Calculated properties

According to r²SCAN, a (10-10) slab of hcp Er (6.1-Å-thick slab) (remark: doubtful) has a density of states within about 0.2 eV of the Fermi level of 3.102 states/eV per atom. At the r²SCAN level, tetragonal RuCu3Ga5 (space group I-4m2) (fixed RuCu3Al5 cell) shows a density of states within about 0.2 eV of the Fermi level of 0.434 states/eV per atom.